Calculated properties

CuGaAl [F-43m] was studied in DFT (PBEsol), where its unit-cell volume (12 atoms) equals 188.0 Å³.
CaMgScWO6 [Cm, monoclinic] was studied in SevenNet-l3i5 (machine-learned potential), where its unit-cell volume (20 atoms) equals 241.4 Å³.
Within DFT (r2SCAN), V5SiC2 [I4/mcm, tetragonal] is found to have a unit-cell volume (32 atoms) of 339.2 Å³.
Within BLYP, Li3SbS4 [I-42m, tetragonal] is found to have a unit-cell volume (Z = 2) of 379.6 Å³ and a volume per atom of 23.73 Å³.
FeAsTe [P21212] was studied in DFT (r2SCAN), where its unit-cell volume (Z = 4) equals 215.0 Å³ and its volume per atom equals 17.92 Å³.
intermetallic MgYIr2In2 [P-3m1, trigonal] was studied in SevenNet-0 (machine-learned potential) (remark: doubtful: it relaxed to a cell whose proportions differ from the given one's by over 8%), where its unit-cell volume (Z = 1) equals 118.4 Å³.
Within TM, intermetallic Li3Tl [Fm-3m, cubic] is found to have a unit-cell volume (16 atoms) of 280.6 Å³.
Rb3ClBr2 [P-3m1] was studied in DFT-LDA, where its unit-cell volume equals 212.9 Å³, its number of atoms in the cell equals 6 and its volume per atom equals 35.48 Å³.
Within MACE-MPA-0 (machine-learned potential), ordered Cs0.75Na0.25Te [Immm, orthorhombic] is found to have a unit-cell volume of 805.5 Å³ and a number of atoms in the cell of 16.
the tungsten molybdenum oxide WMo2O8 [P-3m1, trigonal] was studied in r²SCAN+rVV10, where its unit-cell volume equals 165.7 Å³ and its number of atoms in the cell equals 11.
Within DFT (r2SCAN), the thallium mercury tin telluride Tl2HgSnTe4 [I-42m, tetragonal] is found to have a unit-cell volume (Z = 2) of 542.6 Å³.
Within DFT (r2SCAN), the indium scandium nitride In5ScN6 [P31m, trigonal] is found to have a unit-cell volume (Z = 1) of 185.3 Å³.
Within optB86b-vdW, InSnTe [R-3m] is found to have a unit-cell volume (hexagonal axes, Z = 6) of 652.9 Å³.
Cs8HO3 [R-3m] was studied in r²SCAN+rVV10, where its unit-cell volume (hexagonal axes, 36 atoms) equals 1624 Å³.
Within DFT (PBEsol), SrCu4Sb2 [R-3m] is found to have a unit-cell volume (hexagonal axes) of 395.3 Å³ and a number of atoms in the cell of 21.
Bi2Te2O5(TeO3)2 [P21/c, monoclinic] was studied in DFT (r2SCAN), where its unit-cell volume equals 1064 Å³, its number of formula units Z equals 4 and its volume per atom equals 15.64 Å³.